First-principles data

[r2SCAN+rVV10] orthorhombic TiMnSb [Pnma, #62] (remark: doubtful): magnetic moment = 2.04 μB per formula unit
[r2SCAN+rVV10] tetragonal Ag2FeGaTe4 [P-4m2, #115]: magnetic moment = 0.00 μB per formula unit
[DFT-r2SCAN] Ba2PdTiO6 [Fm-3m]: magnetic moment = 0.00 μB per formula unit
[r2SCANh] monoclinic Zn8In7Al8SbO32 [C2/m, #12]: magnetic moment = 0.00 μB per formula unit
[DFT-r2SCAN] trigonal Ag3Ir2Co5 [P3m1, #156] (remark: another spin order may be lower): magnetic moment = 10.89 μB per formula unit
[DFT-r2SCAN] orthorhombic CaZnUO5 [Pnma, #62]: magnetic moment = 0.00 μB per formula unit
[DFT-r2SCAN] monoclinic MnBi2Se4 [C2/m, #12] (remark: other calculations of this phase find no net moment): magnetic moment = 5.00 μB per formula unit
[r2SCAN+rVV10] orthorhombic Cs3Au7 [Cmmm, #65]: magnetic moment = 0.00 μB per formula unit
[DFT-r2SCAN] monoclinic KNaTa2Si4O14 [Pc, #7]: magnetic moment = 0.00 μB per formula unit
[r2SCAN+rVV10] monoclinic Na2BaPuCl8 [P2/m, #10]: magnetic moment = 4.00 μB per formula unit
[HSEsol] monoclinic Co3Ni8 [C2/m, #12]: magnetic moment = 12.18 μB per formula unit
[r2SCAN+rVV10] Y2MnGa3 [P63/mmc]: magnetic moment = 3.40 μB per formula unit
[DFT-r2SCAN] hexagonal TiV3S8 [P6_3mc, #186]: magnetic moment = 3.0 μB per formula unit
[r2SCAN+rVV10] Ba2Ga6Se11 [P1]: magnetic moment = 0.00 μB per formula unit
[HSEsol] EuIG garnet: magnetic moment = 13.0 μB per formula unit
[rev-vdW-DF2] orthorhombic K2PtTe2 [Immm, #71]: magnetic moment = 0.00 μB per formula unit
[DFT-PBE] monoclinic H2NiSeO5 [C2/c, #15] (remark: other calculations of this phase find no net moment): magnetic moment = 2.00 μB per formula unit
[r2SCAN+rVV10] orthorhombic CeYTe6 [Amm2, #38]: magnetic moment = 0.8 μB per formula unit
[DFT-HSE06] tetragonal KGdTe4 [P4/nbm, #125] (remark: other calculations of this phase find no net moment): magnetic moment = 7.00 μB per formula unit
[r2SCAN+rVV10] tetragonal RbOH·2H2O [I4mm, #107]: magnetic moment = 0.00 μB per formula unit
[DFT-PBEsol] monoclinic IrCo4Pt [C2, #5] (remark: another spin order may be lower): magnetic moment = 6.92 μB per formula unit
[DFT-r2SCAN] monoclinic Ba6Sb3O2 [C2/m, #12]: magnetic moment = 0.00 μB per formula unit
[DFT-HSE06] tetragonal Cd3ZnSe4 [I-42m, #121]: magnetic moment = 0.00 μB per formula unit
[DFT-r2SCAN] tetragonal KBaNbMoO6 [I4_122, #98]: magnetic moment = 0.00 μB per formula unit